Computed values

Formula  Space group  Theory  Result
AlPtSc  P-62m, no. 189  r2SCAN  volume of the conventional unit cell (Z = 3) 157.1 Å³; volume per atom 17.45 Å³
Ba3Pt2Sb4  C2/m, no. 12  r2SCAN+rVV10  volume of the conventional unit cell 559.1 Å³; number of formula units Z 2; volume per atom 31.06 Å³